Computed values

## Th6Si2PTe3 in C2/m
r2SCAN+rVV10 results
imaginary part of the interband dielectric function at 0.5 eV: 42
imaginary part of the interband dielectric function at 0.75 eV: 16
imaginary part of the interband dielectric function at 1 eV: 12
imaginary part of the interband dielectric function at 1.25 eV: 20
imaginary part of the interband dielectric function at 1.5 eV: 12
imaginary part of the interband dielectric function at 2 eV: 6.0

## C₁₄H₁₂F₃NO₄ in P-1
r2SCAN+rVV10 results
formation energy: -0.44 eV per atom

## PbAl₂O₄ in Ama2
r²SCAN results
K0: 75 GPa

## wurtzite ZnPo
r2SCAN+rVV10 results
formation energy: -0.27 eV per atom

## Sn₆S₅ in C2/m, uniaxially strained by -1.6% along [001]
r²SCAN results
N(E) within ~0.4 eV of EF: 0.256 states/eV per atom
energy difference ΔE with respect to the unstrained lattice: 0.629 meV atom⁻¹
applied uniaxial stress (σ > 0 for tension): -0.507 GPa

## LiMnHfS4 in Imma
HSE results
theoretical smallest direct gap: 1.24 eV
theoretical Eg (with SOC): 1.09 eV

## Ba2SrZn9 in R-3m
r²SCAN results
CIE L*: 80
colour parameter a*: 1
color parameter b*: -2
chroma C*: 2

## BeMoSiO₆ in P1
HSE results
theoretical Eg: 4.34 eV

## SrLa₅N₆ in C2/m
r²SCAN results
K0: 113 GPa

## chalcopyrite MgGeP₂(001)/cubic CuBr(100) interface
r2SCAN+rVV10 results
min. cross-interface atomic distance: 2.16 Å

## Na₂Rh₃O₆ in C2/m
r²SCAN results
Rh 4d orbital occupancy per atom: 7.2
occupied Rh 4d band center relative to the Fermi level: -2.62 eV
O 2p orbital occupancy per atom: 4.9
occupied O 2p band center relative to the Fermi level: -4.28 eV

## CuCrHfS₄ in Imma
HSE results
theoretical smallest direct gap: 1.11 eV
theoretical Eg (with SOC): 1.11 eV